Computed values

According to r²SCAN+rVV10, NpOF₂ (P6₃/mmc) has a volume of the conventional unit cell (Z = 2) of 95.04 Å³.
At the DFT (r2SCAN) level, Sr₈MgAg₂ (C2/m) shows a volume of the conventional unit cell (22 atoms) of 948.0 Å³ and a volume per atom of 43.09 Å³.
At the AFQMC level, CdSiO3 (Pm-3m) shows a volume of the conventional unit cell (5 atoms) of 45.73 Å³.
At the PET-OMat-S (machine-learned potential) level, HfSiC₂ (P4̄m2) shows a volume of the conventional unit cell of 52.93 Å³ and a number of formula units Z of 1.
At the DFT (r2SCAN) level, BaHf₅Sn₃ (Pmmm) shows a volume of the conventional unit cell of 1585 Å³, a number of atoms in the cell of 63 and a volume per atom of 25.16 Å³.
According to DFT-PBEsol, Fe₂CoNiGe₈ (Immm) has a volume of the conventional unit cell of 394.4 Å³ and a number of atoms in the cell of 24.
According to MACE-MPA-0 (machine-learned potential), LuTaO₄ (Pc) has a volume of the conventional unit cell (Z = 2) of 147.8 Å³.
According to DFT (r2SCAN), CaLuS₂ (P4/mmm) has a volume of the conventional unit cell of 82.92 Å³ and a number of formula units Z of 1.
At the DFT-PBEsol level, HfZr₅N₆ (C2/m) shows a volume of the conventional unit cell (Z = 2) of 281.5 Å³.
At the r²SCAN+rVV10 level, luzonite-type In₀.₂₅Ga₀.₇₅P shows a volume of the conventional unit cell (8 atoms) of 171.0 Å³.
According to DFT (r2SCAN), Nb₃VC₃ (R3m) has a volume of the conventional unit cell (hexagonal axes) of 249.1 Å³ and a number of formula units Z of 3.
At the hybrid DFT (HSE06) level, SrAl₂O₄ (Ama2) shows a volume of the conventional unit cell of 388.1 Å³, a number of formula units Z of 4 and a volume per atom of 13.86 Å³.
According to DFT (r2SCAN), V2FeCo2 (Cmc21) has a volume of the conventional unit cell (Z = 4) of 236.8 Å³ and a volume per atom of 11.84 Å³.
According to DFT (LDA), SnGe₄C₇ (P3m1) has a volume of the conventional unit cell (12 atoms) of 132.1 Å³.
According to DFT-PBE, B2 CoTi has a volume of the conventional unit cell (Z = 1) of 26.59 Å³.
According to DFT (r2SCAN), Sr₄IrO₆ (R3̄c) has a volume of the conventional unit cell (hexagonal axes) of 983.0 Å³ and a number of formula units Z of 6.
According to r²SCAN+D3(BJ)-ATM, FrCs₃I₄ (Cmmm) has a volume of the conventional unit cell of 936.1 Å³ and a number of atoms in the cell of 16.
At the DFT (r2SCAN) level, Ni₈Pt (I4/mmm) shows a volume of the conventional unit cell (Z = 2) of 200.3 Å³ and a volume per atom of 11.13 Å³.
According to MACE-MPA-0 (machine-learned potential), PbSi₆CGe₆ (R3m) has a volume of the conventional unit cell (hexagonal axes) of 896.2 Å³ and a number of formula units Z of 3.
At the hybrid DFT (HSE06) level, cubic SrF₂ shows a volume of the conventional unit cell (12 atoms) of 196.2 Å³ and a volume per atom of 16.35 Å³.
According to r²SCAN+rVV10, Ba2Au3SnSb4 (P-4m2) has a volume of the conventional unit cell (Z = 1) of 278.1 Å³.
At the PET-OMAD-S (machine-learned potential) level, Ag₂LiAsTe₄ (I4̄) shows a volume of the conventional unit cell of 479.7 Å³, a number of formula units Z of 2 and a volume per atom of 29.98 Å³.
At the DFT-PBE level, ordered Y₂Sc₀.₅In₀.₅N₃ (Cm) shows a volume of the conventional unit cell of 335.6 Å³ and a number of atoms in the cell of 24.
At the AM05 level, RuCoAl₂ (Cmmm) shows a volume of the conventional unit cell (Z = 2) of 98.20 Å³ and a volume per atom of 12.28 Å³.